Simulation summary

Hole transport in monoclinic germanium phosphide was studied in r2SCAN with spin–orbit coupling (remark: The undoped crystal's own electrons and holes change the coefficient by 10 μV/K or more up to 10¹⁹ per cm³ at 900 K, and the second set's often at heavier doping and lower temperature too. Those values hang on the gap, and on giving electrons and holes the same relaxation time. r2SCAN usually makes a gap too narrow. HSE06 gives these bands a gap of 1.10 eV), where its Seebeck coefficient α for a doping density of 1e+18/cm³ at 900 K equals 180 μV K⁻¹, its Seebeck coefficient α for a doping density of 1e+19/cm³ at 900 K equals 385 μV K⁻¹, its Seebeck coefficient α for a doping density of 1e+20/cm³ at 900 K equals 210 μV K⁻¹ and its Seebeck coefficient α for a doping density of 1e+21/cm³ at 900 K equals 58 μV K⁻¹.
Electron carriers in Ca₃C₃Se (No. 187) was studied in HSE06 with spin–orbit coupling, where its Seebeck coefficient α for a doping density of 1e+18/cm³ at 900 K equals -770 μV K⁻¹, its Seebeck coefficient α for a doping density of 1e+19/cm³ at 900 K equals -571 μV K⁻¹, its Seebeck coefficient α for a doping density of 1e+20/cm³ at 900 K equals -373 μV K⁻¹ and its Seebeck coefficient α for a doping density of 1e+21/cm³ at 900 K equals -175 μV K⁻¹.
Within r2SCAN with spin–orbit coupling, electron carriers in GaMg₂SbN₄ (No. 31) is found to have a Seebeck coefficient α for a doping density of 1e+18/cm³ at 900 K of -434 μV K⁻¹, a Seebeck coefficient α for a doping density of 1e+19/cm³ at 900 K of -243 μV K⁻¹ and a Seebeck coefficient α for a doping density of 1e+20/cm³ at 900 K of -91 μV K⁻¹.
Within HSE06 with spin–orbit coupling, holes in LiGa(NH2)4 (P21) is found to have a Seebeck coefficient α for a doping density of 1e+18/cm³ at 900 K of 759 μV K⁻¹, a Seebeck coefficient α for a doping density of 1e+19/cm³ at 900 K of 560 μV K⁻¹, a Seebeck coefficient α for a doping density of 1e+20/cm³ at 900 K of 363 μV K⁻¹ and a Seebeck coefficient α for a doping density of 1e+21/cm³ at 900 K of 170 μV K⁻¹.
Electron carriers in SnBe₂GeAs₄ (No. 82) was studied in HSE06 with spin–orbit coupling, where its Seebeck coefficient α for a doping density of 1e+18/cm³ at 900 K equals -645 μV K⁻¹, its Seebeck coefficient α for a doping density of 1e+19/cm³ at 900 K equals -450 μV K⁻¹, its Seebeck coefficient α for a doping density of 1e+20/cm³ at 900 K equals -263 μV K⁻¹ and its Seebeck coefficient α for a doping density of 1e+21/cm³ at 900 K equals -128 μV K⁻¹.
Within r2SCAN with spin–orbit coupling, electron carriers in Ga₂CuAgSe₄ (No. 82) (remark: The undoped crystal's own electrons and holes change the coefficient by 10 μV/K or more up to 10¹⁸ per cm³ at 900 K, and the second set's often at heavier doping and lower temperature too. Those values hang on the gap, and on giving electrons and holes the same relaxation time. r2SCAN usually makes a gap too narrow. HSE06 gives these bands a gap of 1.28 eV) is found to have a Seebeck coefficient α for a doping density of 1e+18/cm³ at 900 K of -270 μV K⁻¹, a Seebeck coefficient α for a doping density of 1e+19/cm³ at 900 K of -165 μV K⁻¹ and a Seebeck coefficient α for a doping density of 1e+20/cm³ at 900 K of -64 μV K⁻¹.
Hole transport in AlGaAg₂S₄ (No. 82) was studied in r2SCAN with spin–orbit coupling, where its Seebeck coefficient α for a doping density of 1e+18/cm³ at 900 K equals 811 μV K⁻¹, its Seebeck coefficient α for a doping density of 1e+19/cm³ at 900 K equals 613 μV K⁻¹, its Seebeck coefficient α for a doping density of 1e+20/cm³ at 900 K equals 414 μV K⁻¹ and its Seebeck coefficient α for a doping density of 1e+21/cm³ at 900 K equals 215 μV K⁻¹.
Hole transport in SnSrTe₂ (No. 123) was studied in HSE06 with spin–orbit coupling, where its Seebeck coefficient α for a doping density of 1e+18/cm³ at 900 K equals 295 μV K⁻¹, its Seebeck coefficient α for a doping density of 1e+19/cm³ at 900 K equals 325 μV K⁻¹, its Seebeck coefficient α for a doping density of 1e+20/cm³ at 900 K equals 200 μV K⁻¹ and its Seebeck coefficient α for a doping density of 1e+21/cm³ at 900 K equals 96 μV K⁻¹.
Within r2SCAN with spin–orbit coupling, electron carriers in MgCu₂SiSe₂S₂ (No. 5) is found to have a Seebeck coefficient α for a doping density of 1e+18/cm³ at 900 K of -468 μV K⁻¹, a Seebeck coefficient α for a doping density of 1e+19/cm³ at 900 K of -278 μV K⁻¹ and a Seebeck coefficient α for a doping density of 1e+20/cm³ at 900 K of -145 μV K⁻¹.
Holes in BaHf(BO3)2 (R-3c) was studied in r2SCAN with spin–orbit coupling, where its Seebeck coefficient α for a doping density of 1e+18/cm³ at 900 K equals 786 μV K⁻¹, its Seebeck coefficient α for a doping density of 1e+19/cm³ at 900 K equals 588 μV K⁻¹, its Seebeck coefficient α for a doping density of 1e+20/cm³ at 900 K equals 390 μV K⁻¹ and its Seebeck coefficient α for a doping density of 1e+21/cm³ at 900 K equals 196 μV K⁻¹.
Hole transport in Mo₂RuSe₄ (No. 2) was studied in r2SCAN with spin–orbit coupling (remark: The undoped crystal's own electrons and holes change the coefficient by 10 μV/K or more up to 10¹⁸ per cm³ at 600 K and up to 10¹⁹ at 900 K, and the second set's often at heavier doping and lower temperature too. Those values, of which some even have their sign reversed, hang on the gap, and on giving electrons and holes the same relaxation time. r2SCAN usually makes a gap too narrow. HSE06 gives these bands a gap of 0.85 eV), where its Seebeck coefficient α for a doping density of 1e+18/cm³ at 900 K equals -2 μV K⁻¹, its Seebeck coefficient α for a doping density of 1e+19/cm³ at 900 K equals 204 μV K⁻¹, its Seebeck coefficient α for a doping density of 1e+20/cm³ at 900 K equals 284 μV K⁻¹ and its Seebeck coefficient α for a doping density of 1e+21/cm³ at 900 K equals 133 μV K⁻¹.
Within HSE06 with spin–orbit coupling, electron carriers in Al₂Ga₂As₂O₉ (No. 55) is found to have a Seebeck coefficient α for a doping density of 1e+18/cm³ at 900 K of -612 μV K⁻¹, a Seebeck coefficient α for a doping density of 1e+19/cm³ at 900 K of -414 μV K⁻¹, a Seebeck coefficient α for a doping density of 1e+20/cm³ at 900 K of -223 μV K⁻¹ and a Seebeck coefficient α for a doping density of 1e+21/cm³ at 900 K of -75 μV K⁻¹.